Computed values

Compound	Symmetry	System	Functional	Result
Cu2ScGaO4	P-3m1, trigonal	CB electrons	r2SCAN + SOC	highest power factor over relaxation time (300 K) 2.9 ×10¹⁰ W/(m K² s); highest power factor over relaxation time (600 K) 7.7 ×10¹⁰ W/(m K² s); highest power factor over relaxation time (900 K) 13 ×10¹⁰ W/(m K² s)
Sr3Mg4Au4	Immm, orthorhombic	-	r2SCAN meta-GGA	reflectance (450 nm) 60 %; reflectance (550 nm) 70 %; reflectance (633 nm) 73 %; reflectance (650 nm) 73 %